- YFeO3 (R-3c, no. 167): PBEsol+DMFT max. long-lived d moment (PM state) 4.639 μB, maximum equal-time d-shell moment 4.672 μB
- HfTiGe (P4/nmm, no. 129), +2% biaxial strain in the (110) plane: PBEsol+DMFT max. long-lived d moment (PM state) 0.289 μB, maximum equal-time d-shell moment 1.658 μB, quasiparticle mass enhancement 1/Z 1.230
- Ti3Pt2PdGa2Al (Amm2, no. 38): PBEsol+DMFT max. long-lived d moment (PM state) 0.283 μB, maximum equal-time d-shell moment 1.622 μB, quasiparticle mass enhancement 1/Z 1.287
- HfMnGa (I4mm, no. 107): PBEsol+DMFT max. long-lived d moment (PM state) 0.521 μB, maximum equal-time d-shell moment 2.034 μB, quasiparticle mass enhancement 1/Z 1.490
- AgNi2VS4 (P-42m, no. 111), +2% biaxial strain in the (001) plane, other dimensions held: PBEsol+DMFT max. long-lived d moment (PM state) 0.442 μB, maximum equal-time d-shell moment 1.765 μB, quasiparticle mass enhancement 1/Z 1.939
- Nb6AlSnC2 (Fm-3m, no. 225): PBEsol+DMFT max. long-lived d moment (PM state) 0.238 μB, maximum equal-time d-shell moment 1.732 μB, quasiparticle mass enhancement 1/Z 1.154
- Hf2Ir2Co2GaAl (P-4m2, no. 115): PBEsol+DMFT max. long-lived d moment (PM state) 0.684 μB, maximum equal-time d-shell moment 1.508 μB, quasiparticle mass enhancement 1/Z 2.193
- NaCuMnSe2 (Cm, no. 8), -1.6% biaxial strain in the (001) plane: PBEsol+DMFT max. long-lived d moment (PM state) 4.734 μB, maximum equal-time d-shell moment 4.762 μB
- NaTl2CrCl6 (P-3m1, no. 164), (11-20) face, 6.9 Å film: PBEsol+DMFT max. long-lived d moment (PM state) 3.049 μB, maximum equal-time d-shell moment 3.208 μB
- 1T-VTe2 (P-3m1, no. 164), +3% biaxial strain in the (0001) plane: PBEsol+DMFT max. long-lived d moment (PM state) 1.158 μB, maximum equal-time d-shell moment 2.185 μB, quasiparticle mass enhancement 1/Z 2.158
- Mo3As (Pm-3n): PBEsol+DMFT max. long-lived d moment (PM state) 0.084 μB, maximum equal-time d-shell moment 1.754 μB, quasiparticle mass enhancement 1/Z 1.105
- D019 Ti3In, Pb_In, 1 in 6: PBEsol+DMFT max. long-lived d moment (PM state) 0.235 μB, maximum equal-time d-shell moment 1.697 μB
- Mg3MnO4 (Pmmm), -0.8% biaxial strain in the (010) plane: PBEsol+DMFT max. long-lived d moment (PM state) 4.825 μB, maximum equal-time d-shell moment 4.842 μB
- ordered CoAl0.5Ga1.5 (Pn-3m, no. 224): PBEsol+DMFT max. long-lived d moment (PM state) 0.155 μB, maximum equal-time d-shell moment 1.340 μB, quasiparticle mass enhancement 1/Z 1.296
- AlTi2BiO6 (I4mm, no. 107): PBEsol+DMFT max. long-lived d moment (PM state) 0.966 μB, maximum equal-time d-shell moment 1.414 μB
- Ta2WVC4 (Pmm2, no. 25): PBEsol+DMFT max. long-lived d moment (PM state) 0.312 μB, maximum equal-time d-shell moment 1.763 μB, quasiparticle mass enhancement 1/Z 1.108
- Ru4FeAl3 (P4/mmm, no. 123), -1.5% uniaxial strain along [001]: PBEsol+DMFT max. long-lived d moment (PM state) 2.298 μB, maximum equal-time d-shell moment 2.617 μB, quasiparticle mass enhancement 1/Z 1.628
- Mn3NbCd8 (P3m1), at 10 GPa: PBEsol+DMFT max. long-lived d moment (PM state) 3.707 μB, maximum equal-time d-shell moment 3.779 μB
- MnSnF6 (R-3): PBEsol+DMFT (remark: not the ground state) max. long-lived d moment (PM state) 4.914 μB, maximum equal-time d-shell moment 4.923 μB
- CoFeAl4 (P4/mmm, no. 123): PBEsol+DMFT max. long-lived d moment (PM state) 0.343 μB, maximum equal-time d-shell moment 1.613 μB, quasiparticle mass enhancement 1/Z 1.657
- V2NbMoTe8 (Pmm2, no. 25), H_i^0, 24-atom cell: PBEsol+DMFT max. long-lived d moment (PM state) 0.823 μB, maximum equal-time d-shell moment 2.034 μB
- β-Nb2C: PBEsol+DMFT max. long-lived d moment (PM state) 0.063 μB, maximum equal-time d-shell moment 1.691 μB, quasiparticle mass enhancement 1/Z 1.087
- NbAu2 (Cmcm), (001) surface, 4.8 Å film: PBEsol+DMFT max. long-lived d moment (PM state) 0.099 μB, maximum equal-time d-shell moment 1.778 μB, quasiparticle mass enhancement 1/Z 1.110
- HfMoFe4 (F-43m, no. 216), Sc_Hf, 1 in 4: PBEsol+DMFT max. long-lived d moment (PM state) 0.995 μB, maximum equal-time d-shell moment 2.066 μB